PET-MAD-S 1.6 (machine-learned potential) gives ordered Mo0.5W0.5O3 (P3) (1/1 superlattice) a bulk elastic modulus of 87 GPa. r2SCAN+rVV10 gives OsBr2Cl2 (Cmmm) a conduction-band effective mass along a of 2.0 m_0, a me*[001] of 2.8 m_0 and an electron mass parallel to the b-axis of 6.3 m_0. r2SCAN predicts that GeSb2Ti4 (I4/mcm) has a bulk elastic modulus of 91 GPa. r2SCAN predicts that TiNbCrMnNi (Cm) has a crystallographic density Dx of 7.32 g/cm3, an energy above the convex hull of competing phases of 82 meV/atom, an energy of cohesion of 4.59 eV per atom and a Fermi-level density of states of 0.80 per eV per atom. r2SCAN predicts that BY (Pnma) has a G-modulus of 51.6 GPa, an E-modulus of 129 GPa, a Poisson's ratio of 0.25, a crystallographic density Dx of 4.52 g/cm3, a bulk modulus (K) of 83.5 GPa and a universal anisotropy index (5G_V/GR + KV/KR − 6) of 0.75. LDA gives rocksalt cesium iodide (remark: doubtful) a Grüneisen constant γ at 300 K of 1.484. Measurements on CsI (CsCl type, Pm-3m) find a Grüneisen parameter of 1.94 (286 K, from expansion, bulk modulus and heat capacity, ultrasonic pulse). r2SCAN gives Co2Ni2Pt7 (P-1) a mean net atomic charge of Co from Bader analysis of 0.66 e, a mean net atomic charge of Ni from Bader analysis of 0.46 e and a mean net atomic charge of Pt from Bader analysis of -0.32 e. r2SCAN gives LaYScMg (F-43m) a wavelength of the reflectance dip of 550 nm and a reflectivity at the dip wavelength of 55 %. r2SCAN+rVV10 gives P63/mmc MoTe2(0001) on P-3m1 SnS2(0001) an interface separation energy of 0.304 J/m^2, a shortest interatomic distance across the interface of 3.80 Å and an interface dipole (ID) of -0.569 eV. r2SCAN gives AtO6Sr3 (R-3) a mean net atomic charge of Sr from Bader analysis of 1.62 e, a mean net atomic charge of At from Bader analysis of 2.92 e and a mean net atomic charge of O from Bader analysis of -1.30 e. r2SCAN gives Au3MnTi4 (P4/mmm) a volume per atom of 16.0 Å³/atom. HSE06 predicts that Co hopping between interstitial positions in 4H-silicon carbide (neutral, unpaired electrons: 1) (remark: this method missed its lab check) has a (0 0 1) in-plane migration barrier of 1.77 eV. DD-RSH-CAM predicts that interstitial Zn in wurtzite ZnS (P63mc) (remark: further charges may be stable) has a ZPL energy for hole capture by the +1 charge state of 2.54 eV, a lattice relaxation energy for hole capture by the +1 charge state of 0.74 eV, a mean phonon energy Eph for capture of a hole by the +1 charge state of 31 meV, a lower bound on the Huang–Rhys factor S for hole capture in charge state +1 of 23.6, a classical hole capture barrier (q = +1) of 1.09 eV and a luminescence peak if a centre of charge +1 captures a hole radiatively of 1.80 eV. r2SCAN gives Hf2InC (hafnium indium carbide) (R3m) a basal-plane ρe-ph at 300 K of 8.758 uOhm cm, a phonon resistivity ρph parallel to c at T = 300 K of 88.58 uOhm cm, a λ of 0.157 and an electron mean free path at 300 K of 19.80 nm. In the lab, Hf2InC (211 MAX phase, P63/mmc) shows a resistivity of 55 μΩ cm (300 K). In the lab, Hf2InC (P63/mmc) shows a resistivity of 19 μΩ cm (300 K). r2SCAN gives AuC2GaHf4 (P-6m2) a ħω_p (intraband, unscreened) of 4.16 eV, a lowest bare plasma energy over all polarisations of 2.43 eV, a lowest plasmon energy of 15.53 eV, a solar absorptance αs (opaque) of 47 %, a fraction of daylight transmitted by a 10-nm-thick film of 31 % and an energy width ΔE of the hyperbolic window of 0.00 eV. HSE06 predicts that a B-for-Si substitution adjacent to an Y-for-Hf substitution in hafnon (hafnium orthosilicate) (remark: shallow levels aren't counted) has a highest stable q of 0 e and a lowest charge at which the defect is stable of -2 e. r2SCAN+U gives Ba3Cr2MoO9 (P63/mmc) (at 600 K) a median mean free path of heat carriers of 27 nm, a median heat-carrier speed of 3.1 km s⁻¹ and a median phonon scattering time for heat-carrying modes of 6.9 ps. r2SCAN gives ordered Hf2In0.5Ga0.5N (P-6m2) a volume per atom of 16.1 Å³/atom. r2SCAN gives Ta5W (Cmmm) an interband part of Im ε(ω) at a photon energy of 3 eV of 17 and an interband part of Im ε(ω) at a photon energy of 5 eV of 15. r2SCAN predicts that InO12P2STa (Cc) has a conduction-band density-of-states effective mass of 4.8 m_0, an effective density of states in the conduction band at 300 K of 2.6e+20 per cm³, a ΔE to next CB of 0.09 eV, a valence-band hole effective mass of 24 m_0, a density-of-states mass md* for holes of 19 m_0 and a valence-band effective DOS at 300 K of 2e+21 per cm³. r2SCAN gives La2RhIn6Sn2 (P4/mmm) an EFG tensor eigenvalue Vzz for La of 0.80 ×10²¹ V/m², a (Vxx − Vyy)/Vzz at the La site of 0.00, a magnitude of the La quadrupole coupling constant of 3.97 MHz, a highest ν_NQR(La) of 0.851 MHz, an EFG tensor eigenvalue Vzz for Rh of -0.96 ×10²¹ V/m² and a (Vxx − Vyy)/Vzz at the Rh site of 0.00. r2SCAN+rVV10 gives Ba2S (P4/nmm) (remark: metallic, and in good metals electrons carry most of the heat) a ratio of bulk modulus to shear modulus of 1.56, a speed of longitudinal sound waves of 3.25 km s⁻¹, a shear wave velocity of 1.91 km s⁻¹, an average sound velocity of 2.12 km s⁻¹, a characteristic Debye temperature Θ of 180 K and a minimum lattice contribution to the thermal conductivity of 0.32 W m-1 K-1. r2SCAN+rVV10 with HSE06 band edges gives a Bi antisite on the F site in BiCa2F (P21/c) a (+2/+1) defect level above the top of the valence band of 0.19 eV, a (+2/+1) defect level below the bottom of the conduction band of 1.37 eV, a (+1/0) defect level above the top of the valence band of 0.25 eV, a (+1/0) defect level below the bottom of the conduction band of 1.31 eV, a (0/-1) defect level above the top of the valence band of 1.21 eV and a (0/-1) defect level below the bottom of the conduction band of 0.35 eV. r2SCAN gives Ca2CdS3 (Immm) an enthalpy of formation of -1.63 eV per atom. r2SCAN gives NaAuIn2 (Cmcm) a mean net atomic charge of Na from Bader analysis of 0.82 e, a mean net atomic charge of Au from Bader analysis of -1.19 e and a mean net atomic charge of In from Bader analysis of 0.18 e. r2SCAN + spin-orbit coupling predicts that CoCuGe2La (I-4m2) has a net spin magnetization of 0.22 T. r2SCAN predicts that IrTe2 (iridium ditelluride) (C2/m) has an electronic DOS at the Fermi energy of 0.17 per eV per atom. r2SCAN gives Cu2BeGeS4 (I-42m) an energy above the convex hull of 26 meV/atom, an energy of cohesion of 4.00 eV per atom and a crystallographic density Dx of 4.08 g/cm3. r2SCAN+rVV10 predicts that Na2LiRh3S6 (R-3) has a theoretical energy gap of 1.23 eV. r2SCAN gives Ag3Ba2InSn4 (P-4m2) a wavelength of the reflectance dip of 720 nm and a reflectivity at the dip wavelength of 48 %. PET-OMAD-S (machine-learned potential) gives Na2RbS6Sc3 (Cm) (in the unit cell of RbNa2Sc3Se6) (remark: doubtful: a control may not isolate what it is meant to, or may not be quite as described) a min. optical phonon freq. at Γ (imag. as negative) of 57.10 cm⁻¹. r2SCAN-L predicts that Ta3Si5C8 (P3m1) has a DOS near EF (about ±0.4 eV) of 0.294 states/eV per atom.